First-principles data

* monoclinic zirconium dioxide, Zr-site vacancy adjacent to a H interstitial defect: r²SCAN (remark: the host may rearrange around v_Zr–H_i(0)) metastable trap level E_t − E_v (0/-) 1.00 eV
* beta-gallium(III) oxide (C2/m, monoclinic), C on the O site adjacent to F on the O site: HSE06 (remark: the host may rearrange around C_O–F_O(+3)) metastable trap level E_t − E_v (4+/3+) 1.79 eV, metastable trap depth E_c − E_t (4+/3+) 2.40 eV, metastable trap level E_t − E_v (3+/2+) 2.46 eV, metastable trap depth E_c − E_t (3+/2+) 1.73 eV